First-principles data

Within PBEsol+DMFT, tetragonal Ba₂CaRuO₆ [#87] (remark: not the ground state) is found to have a linear specific heat coefficient γ of 48.77 mJ/(mol K²).
Within PBEsol+DMFT, CaCo2N2 [I4/mcm] is found to have a linear specific heat coefficient γ of 3.060 mJ/(mol K²).
Within PBEsol+DMFT, orthorhombic ordered MoS₀.₅Se₁.₅ [#31] is found to have a linear specific heat coefficient γ of 1.131 mJ/(mol K²).
Within PBEsol+DMFT, monoclinic Tb₂Fe₂CSi₂ [#12] is found to have a linear specific heat coefficient γ of 9.023 mJ/(mol K²).
cubic Cr₆AlP [#200] was studied in PBEsol+DMFT, where its linear specific heat coefficient γ equals 13.672 mJ/(mol K²).
The (110) surface of tetragonal ScTiCo₂ [#123] (slab thickness = 4.2 Å) was studied in PBEsol+DMFT, where its linear specific heat coefficient γ equals 13.432 mJ/(mol K²).
Within PBEsol+DMFT, tetragonal TiWCN [#109] is found to have a linear specific heat coefficient γ of 4.504 mJ/(mol K²).
A two-dimensional (2D) nanosheet of monoclinic NbTi₂Sn₂S₁₀ [#12] (2 layers thick) was studied in PBEsol+DMFT, where its linear specific heat coefficient γ equals 6.95 mJ/(mol K²).
Within PBEsol+DMFT, tetragonal VRh₂Ga [#139] is found to have a linear specific heat coefficient γ of 12.896 mJ/(mol K²).
Within PBEsol+DMFT, hexagonal Ti₄SnSb [#187] is found to have a linear specific heat coefficient γ of 27.618 mJ/(mol K²).
RhSn [Pnma] (-1.2% biaxial strain in the (100) plane) was studied in PBEsol+DMFT, where its linear specific heat coefficient γ equals 1.818 mJ/(mol K²).
Within PBEsol+DMFT, orthorhombic FeIn₂ [#69] (cell parameters taken from FeSn₂) is found to have a linear specific heat coefficient γ of 56.16 mJ/(mol K²).